Computed values

compound, symmetry, case, method, remark, result
BaCaGa4O8, Imm2, Ca on Ba's site, r2SCAN with HSE06 band edges, -, FWHM at 300 K of the luminescence from electron capture by a centre of charge +1 0.77 eV
SnP2N4, Cmm2, "(100) surface, ending in half a plane of Sn4N4 over 4 P, from the bulk band edges", r²SCAN, -, CBM depth below vacuum 2.40 eV
SnCsBO3, P213, -, r²SCAN, -, E(VB) − E(VB−1) 0.00 eV
RhNaRb2H6, P-3m1, -, r²SCAN, -, ΔEf -0.41 eV atom⁻¹
MoCu3La4O12(100), P21/m, "top layer 4 O, then 2 Cu, from the bulk band edges", HSE, -, E_vac − E_VBM 6.59 eV
HfZr4C4, Cm, -, r²SCAN, -, ρ 7.56 g/cm³; energy relative to competing phases 4 meV per atom; E_coh 7.59 eV atom⁻¹; DOS(EF) 0.32 per eV per atom
cubic MgPd(110)/tetragonal Si3Ge(112) [diamond structure (110)] stack, -, -, r2SCAN+rVV10, this method failed a lab check: work of separation, W_sep 2.50 J m-2
InAu3Ag3, Cm, -, r²SCAN, -, total magnetic moment per atom 0.00 μB/atom
Al2La5Ge2, Cmce, -, r²SCAN, -, total magnetic moment per atom 0.00 μB/atom
YLaS2, R3m, -, GGA-PBEsol, -, lowest ω_opt(Γ) (< 0 if imaginary) 118.9 cm^-1; e-ph resistivity at 300 K (I ∥ ab) 18.84 uOhm cm; phonon contribution to the c-axis resistivity at 300 K 42.40 uOhm cm; λ 0.143; mean free path of electrons at 300 K 16.24 nm
FeCe2O4, I4/mmm, -, r²SCAN, doubtful, atomic volume 13.1 Å³/atom
ordered Ba0.5Ca0.5Sn2, F-43m, -, r²SCAN, -, shortest Sn–Sn distance 3.12 Å; NN Ba–Sn separation 3.73 Å; NN Ca–Sn separation 3.75 Å
Sm2C3N6, C2/m, at 600 K, r²SCAN, -, phonon frequency below which 50% of the heat is carried for a grain size of 100 nm 76 cm^-1
Ni3Co8, C2/m, -, r²SCAN, -, site magnetic moment (max.) 2.01 μB; Js 1.66 T; unsigned degree of spin polarisation at EF 66 %; energetic preference for ferromagnetism over the lowest-lying alternative ordering 68 meV per magnetic atom
K3FeSe3, P21/c, -, r2SCAN+rVV10, -, electron effective mass at 7° from the normal to the bc plane 26 m_0
Be3Cd2Te5, I-4m2, -, GGA-PBEsol, -, conduction-band effective mass 0.22 m_0